First-principles data

r²SCAN run on Zr8Te2S (C2/m) finished: imaginary part of the interband dielectric function at 3 eV = 15, imaginary part of the interband dielectric function at 5 eV = 8.7
r²SCAN run on AuRh₂Sr₆ (P-31m) finished: elastic stiffness constant C11 = 39.8 GPa, elastic stiffness constant C12 = 20.2 GPa, elastic stiffness constant C13 = 18.5 GPa, elastic stiffness constant C33 = 36.9 GPa, elastic stiffness constant C44 = 11.4 GPa, elastic stiffness constant C15 = 0.7 GPa
HSE06@PBE run on TlBa₂PCl₂ (P-6m2) finished: calculated width of the largest electronic gap close to E_F = 1.276 eV, calculated energy gap between occupied and unoccupied states = 1.276 eV
r2SCAN+rVV10 run on Fm-3m CaS(100) on I4/mmm K2MgH4(001) finished: work of separation (WoS) = 0.630 J/m2, shortest distance across the interface = 2.76 angstrom, potential step due to the interface dipole = 1.52 eV
r²SCAN run on potassium monophosphide (P2₁2₁2₁) finished: refractive index for polarisation parallel to the a-axis = 2.798, index of refraction for b-polarized light = 2.162, refractive index n_c (E ∥ c) = 2.151
r2SCAN+rVV10 run on Zr₈C₂O(001) surface (C2/m) finished: specific surface energy = 1.92 J/m2
r2SCAN+rVV10 run on C₁₃H₉IN₂O₂ (P-1) finished: first-neighbor distance r(C–H) = 1.08 angstrom, first-neighbor distance r(O–N) = 1.23 angstrom, first-neighbor distance r(C–N) = 1.28 angstrom, minimum C–C interatomic distance = 1.38 angstrom, first-neighbor distance r(C–I) = 2.11 angstrom
r2SCAN+rVV10 run on Ba₃Se₂S (Immm), temp. 600 K finished: κ_L,a = 2.5 W/(m K), lattice thermal conductivity along the b axis = 2.6 W/(m K), c-axis lattice thermal conductivity = 2.4 W/(m K)
r2SCAN+U run on VO2 (Pnma) finished: phonon cut-off frequency ν_max = 931 cm⁻¹, mean phonon frequency = 412 cm⁻¹, Debye characteristic temperature from the first moment of the phonon spectrum = 791 K, widest gap in the phonon density of states = 89 cm⁻¹, ZPVE = 76.7 meV/atom, specific heat at constant volume at 298 K = 0.644 kJ/(kg K); vs measured: VO2 (phase not stated): Debye temperature 750 K (150 to 300 K, calorimetric, heat capacity)
r²SCAN run on Ag₂BaSi₂ (I4/mmm) finished: lowest zone-centre optic mode frequency (negative when imaginary) = 66.54 cm⁻¹
r2SCAN with HSE06 band edges run on crystalline Tc deposited on a-Al₂O₃ (remark: a learned potential made the glass; doubtful) finished: Schottky barrier to the valence band = 4.019 eV
r²SCAN run on Co3Ni (P63/mmc) finished: max. atomic moment = 1.94 μ_B, net magnetization = 1.67 T, magnitude of the spin polarization at the Fermi level = 48 %, E(lowest non-FM order) − E(FM) = 122 meV per magnetic atom
r²SCAN run on W₅V₅Si₆ (Amm2) finished: Fermi-level DOS projected onto V 3d orbitals (per eV per V atom) = 1.07, Fermi-level DOS projected onto W 5d orbitals (per eV per W atom) = 0.81, Fermi-level DOS projected onto Si 3p orbitals (per eV per Si atom) = 0.085
r²SCAN run on In₂RhMg₂ (Ibam) finished: Fermi-level DOS projected onto Rh 4d orbitals (per eV per Rh atom) = 0.48, Fermi-level DOS projected onto In 5s orbitals (per eV per In atom) = 0.10, Fermi-level DOS projected onto In 5p orbitals (per eV per In atom) = 0.61
r²SCAN run on RuSiB (Pnma), spin-unpolarized finished: density = 7.19 g/cm^3, cohesive energy per atom = 5.81 eV atom⁻¹, DOS at E_F = 0.108 per eV per atom
HSE run on CrMn₂S₃ (C2/c) finished: net spin moment = 0.00 μ_B/atom
rev-vdW-DF2 run on Sc₈SeS₅Te₆ (Pm) finished: ΔH_f = -1.57 eV atom⁻¹
r2SCAN shifted to the HSE06 gap + spin-orbit coupling run on Rb3Bi2InS6 (C2/m) finished: long-wavelength refractive index = 2.66, clamped-ion dielectric permittivity ε(∞) = 7.10, index of refraction at 589 nm = 3.09, Δn (long-wavelength limit) = 0.259, double refraction for 589 nm light = 0.448, optical absorption edge at 1 μm⁻¹ (direct transitions only) = 2.31 eV
HSE run on Sn₈Rh₄LaCa₃ (Cm), pressurized to 2 GPa finished: calculated E_g = 0.00 eV
r2SCAN+rVV10 run on ordered Hg₀.₅Cd₀.₅S (Pna2₁) finished: calculated smallest direct gap = 0.70 eV, calculated band-gap energy (incl. SOC) = 0.67 eV
r2SCAN with HSE06 band edges run on LaCuS2 (P21/c), La vacancy (remark: further charges may be stable) finished: ε(1+/1−) − E_v = 0.18 eV, E_c − ε(1+/1−) = 2.02 eV, ε(1−/2−) − E_v = 0.56 eV, E_c − ε(1−/2−) = 1.63 eV, ε(2−/3−) − E_v = 0.62 eV, E_c − ε(2−/3−) = 1.57 eV
r2SCAN+U run on Mg6ZnCrO8 (P4/mmm) finished: ΔH_f = -2.67 eV atom⁻¹
r²SCAN run on BiPd₃Sr₂ (R-3m) finished: strontium electric field gradient (V_zz) = 0.50 ×10²¹ V/m², EFG asymmetry parameter η at the Sr site = 0.00, Sr NQCC (absolute value) = 3.66 MHz, highest pure quadrupole resonance frequency of strontium = 0.609 MHz, palladium electric field gradient (V_zz) = -7.60 ×10²¹ V/m², EFG asymmetry parameter η at the Pd site = 0.34
r²SCAN run on Sr3Pt4Ga4 (Immm) finished: first-neighbor distance r(Pt–Ga) = 2.48 angstrom, first-neighbor distance r(Sr–Pt) = 3.26 angstrom